DFT results

## CuAuInAlTe₄ [I-4], -1.6% biaxial strain in the (110) plane
optPBE-vdW results
volume per atom: 31 Å³ per atom

## RbOs₂O₆ beta-pyrochlore
revPBE results
calculated Eg: 0.0 eV
experiment: band gap 0 eV (a metal, no gap)

## Ti₆Fe₅Zn [Immm]
DFT-r2SCAN results
mean Bader basin volume V_Bader of Ti: 10.3 Å3
mean Bader basin volume V_Bader of Fe: 17.2 Å3
mean Bader basin volume V_Bader of Zn: 16.7 Å3

## MgCdZn₂Te₄ [I-42m], zinc-site vacancy, in the growth that favours it most
r2SCAN+rVV10 with HSE06 band edges results
remark: further charges may be stable
defect formation energy at mid-gap: 0.88 eV

## GaMoF₆ [R-3]
r2SCAN+U results
K/G: 1.06
longitudinal sound velocity vL: 4.12 km/s
S-wave velocity VS: 2.66 km/s
Debye-averaged speed of sound: 2.92 km/s
θ_Debye: 373 K
κL,min: 0.96 W m-1 K-1

## TiAs2O7 [C2/c], Cl on O's site, site 8f at 0.24 0.01 0.92, in the growth that favours it most
r2SCAN with HSE06 band edges results
remark: further charges may be stable
defect formation energy at mid-gap: 1.33 eV

## CaCoO₂ [P6₃mc]
r2SCAN+U results
ρ: 4.14 g/cc
energy relative to the most stable decomposition products: 90 meV per atom

## Ag₂MgSnS₄ [I-4], positive charge carriers (holes)
HSE06 + spin-orbit coupling results
900 K Seebeck coefficient when doped to 1e+18 carriers per cubic centimeter: 764 uV/K
900 K Seebeck coefficient when doped to 1e+19 carriers per cubic centimeter: 566 uV/K
900 K Seebeck coefficient when doped to 1e+20 carriers per cubic centimeter: 370 uV/K
900 K Seebeck coefficient when doped to 1e+21 carriers per cubic centimeter: 190 uV/K

## Ba2TmNbO6 [Fm-3m], Ti on Nb's site
r2SCAN with HSE06 band edges results
number of unpaired spins in charge state +1: 0.00
number of unpaired spins in charge state 0: 1
number of unpaired spins in charge state -1: 0.00

## SrCdSi [I-4m2]
DFT-HSE06 results
ΔEf: -0.3 eV per atom

## YInS₃ [Ama2]
r2SCAN+rVV10 results
energy above the ground-state hull: 71 meV per atom
cohesive energy Ec: 4.78 eV per atom
ρ: 3.67 g/cc

## K₈ZnTe₂Se₄ [I-4]
r2SCAN with independent particles and HSE06's gap, at long wavelengths results
zero-frequency birefringence at the independent-particle level: 0.835
index of refraction n(λ → ∞) at the independent-particle level: 2.38